First-principles data

ordered La2In2Se0.5S0.5 (#12) / HSE06 / unit cell volume (20 atoms): 570.3 Å³
GaAlN2 (#166) / LAK / unit cell volume (hexagonal axes): 107.0 Å³ / number of formula units Z: 3
Ba3CoO5 (#140) / r2SCAN+U / unit cell volume (Z = 4): 618.1 Å³
Hf3Ti3Mo2WCu3 (#44) / SOGGA / volume of the conventional unit cell (Z = 2): 377.5 Å³
cubic perovskite RbPbBr3 / SevenNet-0 (machine-learned potential) / conventional cell volume (Z = 1): 214.0 Å³
ReIn (#191) / r2SCAN / unit cell volume (6 atoms): 122.4 Å³
Na2CuF4 (P21/c) / r2SCAN+U+rVV10 / volume of the unit cell: 164.4 Å³ / number of formula units Z: 2
TiCoNiAl (#99) / SCAN / unit cell volume (4 atoms): 48.91 Å³